Calculated properties

tetragonal La2MnPt4Sn3 [P-4m2, tetragonal]
functional: r²SCAN
N(E_F) with SOC: 0.50 per eV per atom

hexagonal YRh2Sn [P6_3/mmc, hexagonal]
functional: r²SCAN
N(E_F) with SOC: 0.63 per eV per atom

hexagonal Mn4AuGaC2 [P-6m2, hexagonal]
functional: r²SCAN
N(E_F) with SOC: 0.15 per eV per atom

hexagonal Sr2CaAu6 [P6/mmm, hexagonal]
functional: r²SCAN
N(E_F) with SOC: 0.33 per eV per atom